DFT results

SrGa2BiAs (P2_1/m, No. 11) | HSE06 with spin-orbit coupling | SOC-included electronic gap at the HSE06 level: 0.08 eV | signed inversion gap at the HSE06 level (positive if normal, negative if inverted): -0.44 eV
Fe2NiAu (P4mm, No. 99) | r2SCAN | E_form: 0.0 eV/atom
orthorhombic SiS2, -0.5% strain applied along the [100] axis | r2SCAN+D3(BJ) | wavenumber of the lowest-lying optical phonon at the Brillouin zone centre (negative if imaginary): 83.58 cm^-1
Yb2Cd(BO3)2 (C2/m, No. 12) | r2SCAN | average Bader charge of Yb: 1.69 e | average Bader charge of Cd: 1.30 e | average Bader charge of B: 2.39 e | average Bader charge of O: -1.57 e